Crystal, Symmetry, Functional, Remark, Maximum zone-center phonon frequency (no LO-TO splitting) [cm^-1]
Co3Si, Fm-3m, DFT-HSE06, without LO-TO splitting, 316